Calculated properties

- SbTaO$_4$ (Pnc2, orthorhombic): HSE06 enthalpy of formation -2.15 eV atom⁻¹
- Ti$_6$IrZn$_5$ (Cmmm, orthorhombic): r2SCAN width of the energy range where the principal components of Re ε differ in sign 0.00 eV, absorptive part ε$_2$ of the interband dielectric function averaged from 800 to 2500 nm 38
- La$_2$FeGe$_2$ (C2/m, monoclinic): HSE06 calculated energy band gap 0.00 eV
- La$_6$SnPbO$_4$ (Cmmm, orthorhombic): HSE06 calculated energy band gap 0.00 eV
- La$_4$CoAl (F$\bar{4}$3m, cubic): r2SCAN average spin moment m$_s$ per Co site including the moments it induces 0.68 Bohr magnetons
- TaRu7 (P-6m2): r2SCAN resistivity–mean free path product along the worst axis 8.38 ×10⁻¹⁶ Ω m²
- Ni$_8$Ga (I4/mmm, tetragonal): PET-OMat-S (machine-learned potential) elastic stiffness coefficient c$_{44}$ 114.5 GPa, ν$_H$ 0.318, polycrystalline P-wave velocity 5.789 km/s, transverse acoustic velocity v$_T$ in polycrystalline form 2.989 km/s, Debye temperature from elastic wave velocities 447.5 K
- Sr$_5$Mg$_{24}$Si$_{18}$ (Cmmm, orthorhombic): LDA total magnetic moment per atom 0.00 Bohr magnetons per atom
- Ba$_2$BiMnSe$_5$ (Cmc2$_1$, orthorhombic): r2SCAN+rVV10 N(E$_F$) including spin-orbit coupling 0.36 per eV per atom
- AuErNi₄ (F4̄3m), (1 1 1) surface plane, terminated by 3 Ni, with Er beneath: r2SCAN vacuum work function 4.79 eV
- BaGaNpO6 (P312): r2SCAN conduction-band density-of-states effective mass 17 mₑ, CB effective density of states at 300 K 1.7e+21 cm^-3, ΔE to next CB 0.69 eV, hole eff. mass 4.7 mₑ, valence-band density-of-states effective mass 4.4 mₑ, effective density of states in the valence band at 300 K 2.3e+20 cm^-3
- ScNiAl (Pnma, orthorhombic): r2SCAN R at λ = 450 nm 53 %, R at λ = 550 nm 58 %, R at λ = 633 nm 55 %, R at λ = 650 nm 56 %